Simulation summary

crystal & symmetry & functional & result \\
\hline
GaAl2AsSb2 & Imm2 & DFT (PBE) & volume of the conventional unit cell 336.6 Å³; number of formula units Z 2 \\
rhombohedral AlCLuO & R-3m & DFT (r2SCAN) & volume of the conventional unit cell (hexagonal axes, 24 atoms) 304.6 Å³ \\
hexagonal C$_2$SiTaTi$_2$ & P6$_3$/mmc & DFT (r2SCAN) & volume of the conventional unit cell (12 atoms) 148.2 Å³ \\
hexagonal TlMgCl$_3$ (thallium magnesium trichloride) & P6$_3$/mmc & PET-OMAD-S (machine-learned potential) & volume of the conventional unit cell 248.1 Å³; number of atoms in the cell 10 \\